First-principles data

Q: What does HSE give for LiSbO3 (space group Pnna)?
A: The magnetic moment per formula unit is 0.00 μB.